| Formula | Space group | Method | Result |
|---|---|---|---|
| tetragonal Mn3SbN | P-4m2 | r2SCAN | magnetic moment 0.00 μB per formula unit |
| monoclinic SbTeSe4 | P2/m | vdW-DF-cx | total spin moment per formula unit 0.00 μB |
| Sc2Ir2B | Pnma | r2SCAN | net magnetic moment 0.00 μB/formula unit |
| monoclinic Hg2ZnS3 | Cc | HSE06 | total spin moment 0.00 μB/formula unit |